DFT results

LuScS2O6ClF in Pm was studied in DFT (PBEsol), where its cell volume V equals 194.5 Å³ and its number of atoms in the cell equals 12.